* AcTaO4 (C2/c): HSE06 hybrid DFT calculated band gap 5.89 eV